{"compound": "monoclinic HfO2", "space_group": "P21/c", "system": "N on O's site next to Ta on Hf's site", "method": "HSE06", "remark": "the host may rearrange around N_O–Ta_Hf(+5)", "complex binding energy for (N_O-Ta_Hf)^{5+} from N_O^{4+} + Ta_Hf^{1+} (positive if bound) [eV]": -1.04}